First-principles data

In experiments on SnO2 (phase not stated), the band gap is 3.5 eV (approximate value, undoped n-type).
Q: What does evGW0@PBEsol give for SnO₂ (tin dioxide) (space group No. 12) (using the PbO₂ cell parameters)?
A: The calculated band gap is 1.31 eV.